Formula  Space group  Functional  Remark  Result
SiSn  Pmma  PET-MAD-S 1.6 (machine-learned potential)  -  volume of the unit cell 216.3 Å³; number of formula units Z 4
HfSbTi2  P4/mmm  DFT (LDA)  -  conventional cell volume (4 atoms) 72.20 Å³
CuIn2Pt3  P-3m1  hybrid DFT (HSE06)  -  conventional cell volume (6 atoms) 101.1 Å³
fcc Fe  -  DFT (r2SCAN)  not the ground state; doubtful  unit cell volume 48.58 Å³; number of atoms in the cell 4; volume per atom 12.14 Å³